formula & symmetry & system & theory & remark & result \\
\hline
CuSn2S4 & Fd-3m, cubic & - & DFT (r2SCAN) & metallic, and in good metals electrons carry most of the heat & bulk-to-shear modulus ratio 3.15; longitudinal wave velocity 4.69 km s⁻¹; speed of sound (transverse waves) 2.22 km s⁻¹; average sound velocity 2.49 km s⁻¹; Debye temperature 268 K; minimum lattice thermal conductivity 0.66 W m⁻¹ K⁻¹ \\
TlNbOBr4 & C2 & electrons & r2SCAN + spin-orbit coupling & The undoped crystal's own electrons and holes change the coefficient by 10 μV/K or more up to 10¹⁸ per cm³ at 900 K, and the second set's often at heavier doping and lower temperature too. Those values hang on the gap, and on giving electrons and holes the same relaxation time. r2SCAN usually makes a gap too narrow. HSE06 gives these bands a gap of 1.71 eV & Seebeck coefficient S at T = 600 K and doping concentration 1e+18 cm⁻³ -645 μV K⁻¹; Seebeck coefficient S at T = 600 K and doping concentration 1e+19 cm⁻³ -446 μV K⁻¹; Seebeck coefficient S at T = 600 K and doping concentration 1e+20 cm⁻³ -248 μV K⁻¹; Seebeck coefficient S at T = 600 K and doping concentration 1e+21 cm⁻³ -66 μV K⁻¹ \\
In2GaAlAs4 & I-4, tetragonal & - & DFT-LDA & doubtful: it includes the strain energy of another functional's geometry & enthalpy of formation -0.29 eV per atom \\
TlMnSeF2 & P4/mmm, tetragonal & - & DFT (r2SCAN) & - & main component Vzz of the EFG tensor at Tl 49.6 ×10²¹ V/m²; Tl-site field-gradient asymmetry parameter 0.00; main component Vzz of the EFG tensor at Mn 3.36 ×10²¹ V/m²; Mn-site field-gradient asymmetry parameter 0.00; magnitude of CQ(Mn) 26.8 MHz; Mn NQR frequency ν_NQR (highest line) 8.05 MHz \\
Mg2MnN2 & C2/m, monoclinic & - & DFT (r2SCAN) & - & maximum integrated spin magnetization within an atomic sphere 2.94 Bohr magnetons \\
bcc Ta(100) on a tetragonal LaOCl(001) substrate, fit 2 & - & - & r2SCAN+rVV10 with HSE06 band edges & this method failed a lab check: a barrier's change between two metals on one substrate & Ec − EF at the interface 0.971 eV; EF − Ev at the interface 4.63 eV \\
K3PmY2S6 & C2/m, monoclinic & - & r2SCAN+rVV10 & - & electron band mass 0.57 m0 \\
Ni4In5Sn3 & P-43m, cubic & - & SCAN & doubtful & ΔE_mix vs. Fm-3m NiSn2 and Fm-3m NiIn2 -31.61 meV atom⁻¹ \\
Ba2OI2 & Ibam & at 600 K & r2SCAN+rVV10 & - & median velocity of phonons carrying heat along the best-conducting direction 1.5 km s⁻¹; median τph (heat carriers, highest-κ direction) 2.0 ps \\
Zr3Pd2PtAl3 & P-62m, hexagonal & - & DFT (r2SCAN) & - & Bader volume averaged over Zr sites 14.4 Å3; Bader volume averaged over Pd sites 26.9 Å3; Bader volume averaged over Pt sites 32.1 Å3; Bader volume averaged over Al sites 10.2 Å3 \\
SnAs2Te4 & Cmcm, orthorhombic & - & r2SCAN+rVV10 & - & Sn 5s electron count per atom (filled states) 1.8; mean energy of the filled tin 5s states measured from the Fermi level -6.27 eV; Sn 5p electron count per atom (filled states) 2.0; mean energy of the filled tin 5p states measured from the Fermi level -3.42 eV; As 4s electron count per atom (filled states) 1.9; mean energy of the filled arsenic 4s states measured from the Fermi level -10.78 eV \\
GeS & P63mc, hexagonal & at 300 kelvin & r2SCAN+rVV10 & - & phonon frequency below which 50% of the heat is carried for a grain size of 100 nm 73 cm-1; phonon frequency below which 90% of the heat is carried for a grain size of 100 nm 117 cm-1 \\